1. orthorhombic Mg2InPN4 (Pmn21), missing Mg atom: r2SCAN with HSE06 band edges PL band width W(300 K) for electron capture by the -1 state 0.59 eV
2. TlLaGeSe4 (Pbca), Mg on La's site: r2SCAN+rVV10 with HSE06 band edges PL band width W(300 K) for electron capture by the 0 state 0.46 eV
3. CaH2P2O7 (C2/c), Mg on Ca's site: r2SCAN with HSE06 band edges PL band width W(300 K) for electron capture by the +1 state 1.00 eV
4. orthorhombic Y3ScO6 (Cmc21), interstitial Sc: r2SCAN with HSE06 band edges (remark: further charges may be stable) PL band width W(300 K) for hole capture by the +2 state 0.62 eV
5. wolframite-type gallium tantalate, Ta antisite on the Ga site: DFT-HSE06 PL band width W(300 K) for hole capture by the +1 state 0.65 eV
6. Nb2Se9 (P-1), F on Se's site, site 2i at 0.23 0.43 0.09: r2SCAN+rVV10 with HSE06 band edges (remark: further charges may be stable) PL band width W(300 K) for electron capture by the 0 state 0.26 eV
7. MgZn3S4 (I-42m), interstitial S: r2SCAN with HSE06 band edges PL band width W(300 K) for electron capture by the +1 state 0.38 eV
8. CaZr2TeO8 (Cmmm), Ca on Zr's site: r2SCAN with HSE06 band edges PL band width W(300 K) for electron capture by the -1 state 0.78 eV
9. monoclinic TiGeO4 (P21/c), Pm on the Ti site: r2SCAN with HSE06 band edges (remark: further charges may be stable) PL band width W(300 K) for electron capture by the 0 state 0.70 eV
10. tetragonal strontium hafnate, missing O atom, site 4a at 0 0 0.25: r2SCAN with HSE06 band edges (remark: further charges may be stable; The perfect crystal gains by a distortion that a defect or a carrier set off in another calculation, so it is probably unstable at 0 K, and these numbers are for the undistorted form) PL band width W(300 K) for hole capture by the +1 state 0.62 eV
11. monoclinic RhSnS (P21/c), missing Rh atom: r2SCAN with HSE06 band edges (remark: further charges may be stable) PL band width W(300 K) for electron capture by the +1 state 0.18 eV
12. tetragonal MgBeS2 (I-42d), missing Mg atom: r2SCAN with HSE06 band edges PL band width W(300 K) for electron capture by the -1 state 0.46 eV